crystal; space group; method; result
Ti2FeCoPt2Al2; P-4m2; r²SCAN; "plasma frequency 3.05 eV; square root of the mean-square Fermi velocity 3.68 ×10⁵ m/s; ρ0 × λ 20.3 ×10⁻¹⁶ Ω m²; smallest principal plasma frequency 3.03 eV; maximum Drude plasma frequency 3.10 eV; product of bulk resistivity and mean free path (ρ0λ) along the optimal axis 19.0 ×10⁻¹⁶ Ω m²"
Sr2CaRh4As3 (strontium calcium rhodium arsenide); P-4m2; r²SCAN; "plasma frequency 2.57 eV; square root of the mean-square Fermi velocity 3.62 ×10⁵ m/s; ρ0 × λ 28.9 ×10⁻¹⁶ Ω m²; smallest principal plasma frequency 2.41 eV; maximum Drude plasma frequency 2.87 eV; product of bulk resistivity and mean free path (ρ0λ) along the optimal axis 24.0 ×10⁻¹⁶ Ω m²"
intermetallic Y11Ru4In9; Cmmm; r²SCAN; "plasma frequency 2.55 eV; square root of the mean-square Fermi velocity 3.56 ×10⁵ m/s; ρ0 × λ 29.8 ×10⁻¹⁶ Ω m²; smallest principal plasma frequency 1.25 eV; maximum Drude plasma frequency 3.95 eV; product of bulk resistivity and mean free path (ρ0λ) along the optimal axis 13.6 ×10⁻¹⁶ Ω m²"
Ga3Sn; Cmcm; r²SCAN; "plasma frequency 9.91 eV; square root of the mean-square Fermi velocity 14.0 ×10⁵ m/s; ρ0 × λ 7.40 ×10⁻¹⁶ Ω m²; smallest principal plasma frequency 9.03 eV; maximum Drude plasma frequency 10.62 eV; product of bulk resistivity and mean free path (ρ0λ) along the optimal axis 6.60 ×10⁻¹⁶ Ω m²"
intermetallic Sr4Ag2Ga; R-3m; r²SCAN; "plasma frequency 2.66 eV; square root of the mean-square Fermi velocity 3.89 ×10⁵ m/s; ρ0 × λ 29.9 ×10⁻¹⁶ Ω m²; smallest principal plasma frequency 2.63 eV; maximum Drude plasma frequency 2.67 eV; product of bulk resistivity and mean free path (ρ0λ) along the optimal axis 28.8 ×10⁻¹⁶ Ω m²"
Sc8Ag; I4/mmm; r²SCAN; "plasma frequency 2.17 eV; square root of the mean-square Fermi velocity 2.09 ×10⁵ m/s; ρ0 × λ 23.2 ×10⁻¹⁶ Ω m²; smallest principal plasma frequency 1.50 eV; maximum Drude plasma frequency 3.11 eV; product of bulk resistivity and mean free path (ρ0λ) along the optimal axis 11.4 ×10⁻¹⁶ Ω m²"
Sc3Zn3O (scandium zinc oxide); Fd-3m; r²SCAN; "plasma frequency 1.69 eV; square root of the mean-square Fermi velocity 1.69 ×10⁵ m/s; ρ0 × λ 32.4 ×10⁻¹⁶ Ω m²"
intermetallic FeNi2Rh; I-4m2; r²SCAN; "plasma frequency 5.15 eV; square root of the mean-square Fermi velocity 3.96 ×10⁵ m/s; ρ0 × λ 9.34 ×10⁻¹⁶ Ω m²; smallest principal plasma frequency 5.09 eV; maximum Drude plasma frequency 5.26 eV; product of bulk resistivity and mean free path (ρ0λ) along the optimal axis 8.51 ×10⁻¹⁶ Ω m²"
intermetallic Rh2Bi3; R-3c; r²SCAN; "plasma frequency 2.55 eV; square root of the mean-square Fermi velocity 3.07 ×10⁵ m/s; ρ0 × λ 26.6 ×10⁻¹⁶ Ω m²; smallest principal plasma frequency 2.17 eV; maximum Drude plasma frequency 2.73 eV; product of bulk resistivity and mean free path (ρ0λ) along the optimal axis 23.9 ×10⁻¹⁶ Ω m²"
Hf2Pt9Ge (hafnium platinum germanide); P4/mmm; r²SCAN; "plasma frequency 1.80 eV; square root of the mean-square Fermi velocity 2.83 ×10⁵ m/s; ρ0 × λ 46.1 ×10⁻¹⁶ Ω m²; smallest principal plasma frequency 1.45 eV; maximum Drude plasma frequency 1.95 eV; product of bulk resistivity and mean free path (ρ0λ) along the optimal axis 40.6 ×10⁻¹⁶ Ω m²"
intermetallic VCr3; Immm; r²SCAN; "plasma frequency 4.38 eV; square root of the mean-square Fermi velocity 3.86 ×10⁵ m/s; ρ0 × λ 11.1 ×10⁻¹⁶ Ω m²; smallest principal plasma frequency 3.50 eV; maximum Drude plasma frequency 5.48 eV; product of bulk resistivity and mean free path (ρ0λ) along the optimal axis 6.86 ×10⁻¹⁶ Ω m²"
intermetallic ScGa3; P63/mmc; r²SCAN; "plasma frequency 4.76 eV; square root of the mean-square Fermi velocity 6.98 ×10⁵ m/s; ρ0 × λ 15.9 ×10⁻¹⁶ Ω m²; smallest principal plasma frequency 4.20 eV; maximum Drude plasma frequency 5.72 eV; product of bulk resistivity and mean free path (ρ0λ) along the optimal axis 11.1 ×10⁻¹⁶ Ω m²"
Ru2PdGa4; I4/mmm; r²SCAN; "plasma frequency 4.91 eV; square root of the mean-square Fermi velocity 6.03 ×10⁵ m/s; ρ0 × λ 13.5 ×10⁻¹⁶ Ω m²; smallest principal plasma frequency 4.55 eV; maximum Drude plasma frequency 5.07 eV; product of bulk resistivity and mean free path (ρ0λ) along the optimal axis 13.1 ×10⁻¹⁶ Ω m²"
Fe3GaGe2 (iron gallium germanide); P6/mmm; r²SCAN; "plasma frequency 2.55 eV; square root of the mean-square Fermi velocity 3.46 ×10⁵ m/s; ρ0 × λ 30.1 ×10⁻¹⁶ Ω m²; smallest principal plasma frequency 2.25 eV; maximum Drude plasma frequency 3.07 eV; product of bulk resistivity and mean free path (ρ0λ) along the optimal axis 27.2 ×10⁻¹⁶ Ω m²"
ScHf4N5 (scandium hafnium nitride); R-3m; r²SCAN; "plasma frequency 7.31 eV; square root of the mean-square Fermi velocity 9.22 ×10⁵ m/s; ρ0 × λ 8.99 ×10⁻¹⁶ Ω m²; smallest principal plasma frequency 6.52 eV; maximum Drude plasma frequency 7.67 eV; product of bulk resistivity and mean free path (ρ0λ) along the optimal axis 8.15 ×10⁻¹⁶ Ω m²"
intermetallic CaInBi; Pnma; r²SCAN+rVV10; "plasma frequency 2.72 eV; square root of the mean-square Fermi velocity 6.13 ×10⁵ m/s; ρ0 × λ 41.8 ×10⁻¹⁶ Ω m²; smallest principal plasma frequency 2.52 eV; maximum Drude plasma frequency 2.89 eV; product of bulk resistivity and mean free path (ρ0λ) along the optimal axis 36.9 ×10⁻¹⁶ Ω m²"
Na3Ce3TiS8 (sodium cerium titanium sulfide); R-3m; r²SCAN; "plasma frequency 0.34 eV; square root of the mean-square Fermi velocity 0.58 ×10⁵ m/s; ρ0 × λ 358 ×10⁻¹⁶ Ω m²; smallest principal plasma frequency 0.09 eV; maximum Drude plasma frequency 0.42 eV; product of bulk resistivity and mean free path (ρ0λ) along the optimal axis 251 ×10⁻¹⁶ Ω m²"
ThReBr; P-3m1; r²SCAN+rVV10; "plasma frequency 2.22 eV; square root of the mean-square Fermi velocity 3.21 ×10⁵ m/s; ρ0 × λ 36.1 ×10⁻¹⁶ Ω m²; smallest principal plasma frequency 0.12 eV; maximum Drude plasma frequency 2.72 eV; product of bulk resistivity and mean free path (ρ0λ) along the optimal axis 24.1 ×10⁻¹⁶ Ω m²"
RbAgHgBr5 (rubidium silver mercury bromide); C2/c; r²SCAN+rVV10; "plasma frequency 1.31 eV; square root of the mean-square Fermi velocity 3.03 ×10⁵ m/s; ρ0 × λ 91.3 ×10⁻¹⁶ Ω m²; smallest principal plasma frequency 0.49 eV; maximum Drude plasma frequency 1.83 eV; product of bulk resistivity and mean free path (ρ0λ) along the optimal axis 49.9 ×10⁻¹⁶ Ω m²"
intermetallic Mg8PdIn2; Immm; r²SCAN; "plasma frequency 5.45 eV; square root of the mean-square Fermi velocity 8.41 ×10⁵ m/s; ρ0 × λ 14.8 ×10⁻¹⁶ Ω m²; smallest principal plasma frequency 5.21 eV; maximum Drude plasma frequency 5.71 eV; product of bulk resistivity and mean free path (ρ0λ) along the optimal axis 13.6 ×10⁻¹⁶ Ω m²"
V5AlC2 (vanadium aluminum carbide); Immm; r²SCAN; "plasma frequency 3.31 eV; square root of the mean-square Fermi velocity 3.22 ×10⁵ m/s; ρ0 × λ 15.3 ×10⁻¹⁶ Ω m²; smallest principal plasma frequency 2.55 eV; maximum Drude plasma frequency 3.72 eV; product of bulk resistivity and mean free path (ρ0λ) along the optimal axis 11.4 ×10⁻¹⁶ Ω m²"
intermetallic YCo3Ni2; P6/mmm; r²SCAN; "plasma frequency 4.26 eV; square root of the mean-square Fermi velocity 3.25 ×10⁵ m/s; ρ0 × λ 11.5 ×10⁻¹⁶ Ω m²; smallest principal plasma frequency 4.15 eV; maximum Drude plasma frequency 4.47 eV; product of bulk resistivity and mean free path (ρ0λ) along the optimal axis 11.3 ×10⁻¹⁶ Ω m²"
TiTa5C6 (titanium tantalum carbide); C2/m; r²SCAN; "plasma frequency 7.09 eV; square root of the mean-square Fermi velocity 8.40 ×10⁵ m/s; ρ0 × λ 8.48 ×10⁻¹⁶ Ω m²; smallest principal plasma frequency 6.82 eV; maximum Drude plasma frequency 7.25 eV; product of bulk resistivity and mean free path (ρ0λ) along the optimal axis 8.11 ×10⁻¹⁶ Ω m²"
L21 ScCu2Ga; -; r²SCAN; "plasma frequency 5.12 eV; square root of the mean-square Fermi velocity 6.65 ×10⁵ m/s; ρ0 × λ 13.0 ×10⁻¹⁶ Ω m²"
intermetallic In2Ga8Al; P4/mmm; r²SCAN; "plasma frequency 7.76 eV; square root of the mean-square Fermi velocity 10.7 ×10⁵ m/s; ρ0 × λ 9.18 ×10⁻¹⁶ Ω m²; smallest principal plasma frequency 6.66 eV; maximum Drude plasma frequency 8.26 eV; product of bulk resistivity and mean free path (ρ0λ) along the optimal axis 8.29 ×10⁻¹⁶ Ω m²"
MoPt2GeSi2; Pmc21; r²SCAN; "plasma frequency 3.59 eV; square root of the mean-square Fermi velocity 6.34 ×10⁵ m/s; ρ0 × λ 25.1 ×10⁻¹⁶ Ω m²; smallest principal plasma frequency 2.51 eV; maximum Drude plasma frequency 4.14 eV; product of bulk resistivity and mean free path (ρ0λ) along the optimal axis 19.5 ×10⁻¹⁶ Ω m²"
intermetallic Ti8Pd3Ag; P4/mmm; r²SCAN; "plasma frequency 3.83 eV; square root of the mean-square Fermi velocity 3.90 ×10⁵ m/s; ρ0 × λ 13.8 ×10⁻¹⁶ Ω m²; smallest principal plasma frequency 2.79 eV; maximum Drude plasma frequency 4.26 eV; product of bulk resistivity and mean free path (ρ0λ) along the optimal axis 11.1 ×10⁻¹⁶ Ω m²"
Y2CoSb (yttrium cobalt antimonide); P21/m; r²SCAN; "plasma frequency 1.58 eV; square root of the mean-square Fermi velocity 1.94 ×10⁵ m/s; ρ0 × λ 43.9 ×10⁻¹⁶ Ω m²; smallest principal plasma frequency 0.83 eV; maximum Drude plasma frequency 1.89 eV; product of bulk resistivity and mean free path (ρ0λ) along the optimal axis 29.4 ×10⁻¹⁶ Ω m²"
intermetallic TaCoNiZn; F-43m; r²SCAN; "plasma frequency 3.22 eV; square root of the mean-square Fermi velocity 5.09 ×10⁵ m/s; ρ0 × λ 25.8 ×10⁻¹⁶ Ω m²; spin polarization of the current 98 %"
intermetallic YMg6Ag6; Immm; r²SCAN; "plasma frequency 4.69 eV; square root of the mean-square Fermi velocity 6.09 ×10⁵ m/s; ρ0 × λ 14.9 ×10⁻¹⁶ Ω m²; smallest principal plasma frequency 4.57 eV; maximum Drude plasma frequency 4.89 eV; product of bulk resistivity and mean free path (ρ0λ) along the optimal axis 13.9 ×10⁻¹⁶ Ω m²"
intermetallic CaPd2Sn2; C2/m; r²SCAN; "plasma frequency 4.77 eV; square root of the mean-square Fermi velocity 7.94 ×10⁵ m/s; ρ0 × λ 17.9 ×10⁻¹⁶ Ω m²; smallest principal plasma frequency 4.22 eV; maximum Drude plasma frequency 5.27 eV; product of bulk resistivity and mean free path (ρ0λ) along the optimal axis 15.9 ×10⁻¹⁶ Ω m²"
intermetallic Ta3Nb4Pd; Pmmm; r²SCAN; "plasma frequency 5.16 eV; square root of the mean-square Fermi velocity 4.50 ×10⁵ m/s; ρ0 × λ 9.01 ×10⁻¹⁶ Ω m²; smallest principal plasma frequency 4.52 eV; maximum Drude plasma frequency 5.90 eV; product of bulk resistivity and mean free path (ρ0λ) along the optimal axis 6.94 ×10⁻¹⁶ Ω m²"